Calculated properties

compound, space group, case, method, result
Ca2Au2InAl3, Cm, "(100) surface, ending in Ca over In", r²SCAN, work function 2.98 eV
InGaNSb, Pmn21, "(100) surface plane, 5.7 Å thick", HISS, theoretical band gap 1.51 eV